First-principles data

intermetallic Ca2Mg6Sn3 in P-62m was studied in r2SCAN, where its colour CIELAB (L*) equals 79, its colour CIELAB (a*) equals 0.00, its colour CIELAB (b*) equals -6 and its colour CIELAB (C*) equals 6. Within HSE06, holmium gallium telluride (Ho2GaTe) in Cmcm (remark: 4f levels left out) is found to have a computed band gap of 0.00 eV. The (121) surface of Ti5O9 in P-1 (ending in half a plane of O over half a plane of O and O) was studied in r2SCAN, where its surface energy equals 0.98 J/m2. Within HSE06, the complex formed by a vacant carbon site and carbon-site phosphorus in 4H-silicon carbide is found to have a binding energy (positive if they attract) (Fermi level at the valence band's top) of -0.49 eV, a binding energy (positive if they attract) (Fermi level at mid-gap) of 0.77 eV, a binding energy (positive if they attract) (Fermi level at the conduction band's bottom) of 2.01 eV and a binding energy (positive if they attract) (between neutral defects) of 1.90 eV. Within r²SCAN + SOC, copper magnesium indium sulfide (Cu2MgIn2S5) in Cm (remark: The undoped crystal's own electrons and holes change the coefficient by 10 μV/K or more up to 10¹⁹ per cm³ at 600 K and up to 10¹⁹ at 900 K, and the second set's often at heavier doping and lower temperature too. Those values, of which some even have their sign reversed, hang on the gap, and on giving electrons and holes the same relaxation time. r2SCAN usually makes a gap too narrow) is found to have a undoped Seebeck coefficient (300 K) of -443 μV/K, a undoped Seebeck coefficient (600 K) of -240 μV/K and a undoped Seebeck coefficient (900 K) of -180 μV/K. Within r2SCAN, ZrTiCSb in P-6m2 is found to have a quadrupole coupling size (Ti) of 6.45 MHz, a highest NQR line (Ti) of 1.38 MHz, a field gradient Vzz (C) of 0.17 ×10²¹ V/m² and a field gradient's asymmetry (C) of 0.00. Within HSE06, silver aluminum gallium oxide (Ag2AlGaO4) in P2/m is found to have a computed band gap of 2.42 eV. Ir4P4Te3S in R3 (+3% biaxial strain in the (0001) plane) was studied in HSE06, where its computed smallest direct gap equals 2.076 eV, its energy relative to the unstrained cell equals 29.14 meV/atom and its mean in-plane stress, positive in tension equals 8.442 GPa. Within r2SCAN, Ti3Si in I4/mmm is found to have a states at the Fermi level per eV per atom of its element (Ti 3d) of 0.84 and a states at the Fermi level per eV per atom of its element (Si 3p) of 0.17. A neutral vacant hafnium site (site 5 of 6) in Hf6NbC4N3 in Cm (42-atom cell) was studied in SG4 (remark: doubtful: the cells may differ in a second way, such as a distortion that only some of them made, so their differences needn't come from the stated change), where its density of states within about 0.4 eV of the Fermi level equals 0.206 states/eV per atom. Within r²SCAN+rVV10, HgZn37MnPtTe40 in Pm (remark: the magnetic order is undecided) is found to have a net magnetic moment of 0.05 μB/atom. niobium digermanide (0001) (P6222)/strontium orthovanadate (0001) (R-3m) was studied in r²SCAN+rVV10, where its shortest distance across equals 2.19 Å and its interface dipole equals 3.09 eV. Within r²SCAN shifted to the HSE06 gap, barium calcium silicide (BaCaSi) in P4/nmm is found to have a refractive index at long wavelengths of 3.74, an electronic permittivity of 14.0, a refractive index at 589 nm of 4.52, a birefringence at long wavelengths of 0.048, a birefringence at 589 nm of 1.054 and an onset of direct absorption at 1 per μm of 0.47 eV. Mg2SeS in R-3m was studied in r²SCAN+rVV10, where its formation energy equals -1.57 eV/atom. Within HISS, intermetallic Pt3In4 in R-3m (on the lattice of Rh3In4) is found to have a computed band gap of 0.00 eV. Within r²SCAN+rVV10, intermetallic SrPd3In2(11-20) surface in P6/mmm is found to have a surface energy of 1.36 J/m2. hafnium aluminum nitride (Hf3AlN) in Cmcm was studied in r2SCAN, where its rms displacement along one axis at 0 K (Hf) equals 0.028 Å, its rms displacement along one axis at 0 K (Al) equals 0.048 Å and its rms displacement along one axis at 0 K (N) equals 0.051 Å. NbBr3Cl in C2/m was studied in r²SCAN+rVV10, where its nearest neighbours (Nb–Cl) equals 2.43 Å and its nearest neighbours (Nb–Br) equals 2.46 Å. Within r²SCAN+rVV10, potassium chromium neptunium sulfide (K3CrNp3S8) in R-3m is found to have a states at the Fermi level of 0.18 per eV per atom. Within MGGAC, the (100) surface of HfZrGa2 in I-4m2 (9.6 Å film) is found to have a density of states within about 0.2 eV of the Fermi level of 0.691 states/eV per atom. C6H8Bi8S8 in C2/m (at 3 GPa) was studied in TASK (remark: doubtful: the cells may differ in a second way, such as a distortion that only some of them made, so their differences needn't come from the stated change), where its density of states within about 0.4 eV of the Fermi level equals 0.221 states/eV per atom. Within r2SCAN, intermetallic La6Co3In in P21/m is found to have a computed band gap of 0.00 eV. Within r²SCAN+U+rVV10, potassium manganese chloride in Pnma is found to have a largest atomic moment of 4.47 μB, a magnetisation of 0.00 T and a lead of parallel spins over the best other order of -34 meV per magnetic atom. In experiments on it, the ordered moment is 4.6 μB (α, for Mn). Within r2SCAN, intermetallic Ti2PdAuAl2 in P-6m2 is found to have a reflectance (450 nm) of 43 %, a reflectance (550 nm) of 53 %, a reflectance (633 nm) of 56 % and a reflectance (650 nm) of 56 %.